First-principles data

| Formula | Space group | Method | Volume [Å^3/atom] |
|---|---|---|---|
| cubic LaCr7O12 (lanthanum chromium oxide) | Im-3, No. 204 | r²SCAN | 10 |
| tetragonal Al2AgAsTe2 | I-4m2, No. 119 | PBEsol | 27 |